Simulation summary

Task: estimate the PBEsol+DMFT result for CuClI [P-1, #2] (P-1 configuration, 54% heteroatomic pairs).
Answer: electronic specific heat coefficient 2.577 mJ/(mol K²)

Q: What does PBEsol+DMFT give for NbAu2 [P6/mmm, #191] (-1.5% (11-20) biaxial strain)?
A: The electronic specific heat coefficient is 2.430 mJ/(mol K²).

Task: estimate the PBEsol+DMFT result for Ti4WCu3 [P4/mmm, #123].
Answer: electronic specific heat coefficient 44.288 mJ/(mol K²)

Task: estimate the PBEsol+DMFT result for TaRh2 [Cmmm, #65] (-0.75% (100) biaxial strain).
Answer: electronic specific heat coefficient 3.300 mJ/(mol K²)

Task: estimate the PBEsol+DMFT result for TiPt3Zn2 [P4/mmm].
Answer: electronic specific heat coefficient 9.804 mJ/(mol K²)

Task: estimate the PBEsol+DMFT result for AlB2-type CrB2 ([1-100], [11-20] shear strain component = +0.75%).
Answer: electronic specific heat coefficient 18.672 mJ/(mol K²)
In the lab, unstrained CrB2 (P6/mmm) shows a Sommerfeld coefficient of 13.59 mJ/(mol K²).

Q: What does PBEsol+DMFT give for NbPt3Al2 [P4/mmm, #123]?
A: The electronic specific heat coefficient is 6.426 mJ/(mol K²).

Q: What does PBEsol+DMFT give for CuTi2Te4 [C2/m, #12]?
A: The electronic specific heat coefficient is 17.066 mJ/(mol K²).

Q: What does PBEsol+DMFT give for Co4AuSn5 [P4/mmm]?
A: The electronic specific heat coefficient is 44.77 mJ/(mol K²).

Task: estimate the PBEsol+DMFT result for Co7Cu [Fm-3m, #225].
Answer: electronic specific heat coefficient 160.32 mJ/(mol K²)

Q: What does PBEsol+DMFT give for Rh2Pt [I4/mmm]?
A: The electronic specific heat coefficient is 12.552 mJ/(mol K²).

Q: What does PBEsol+DMFT give for V4WC4N [R-3m]?
A: The electronic specific heat coefficient is 14.85 mJ/(mol K²).

Q: What does PBEsol+DMFT give for Cr2GaC MAX phase?
A: The electronic specific heat coefficient is 10.816 mJ/(mol K²).
In the lab, it shows a Sommerfeld coefficient of 20.248 mJ/(mol K²) (Cr2AlC type, specific heat).

Q: What does PBEsol+DMFT give for Mn3FeB4 [Pc]?
A: The electronic specific heat coefficient is 90.16 mJ/(mol K²).

Task: estimate the PBEsol+DMFT result for PdNi2Tl [P4/mmm, #123].
Answer: electronic specific heat coefficient 34.712 mJ/(mol K²)

Q: What does PBEsol+DMFT give for A15 Mo3Sn [Pm-3n, #223]?
A: The electronic specific heat coefficient is 6.412 mJ/(mol K²).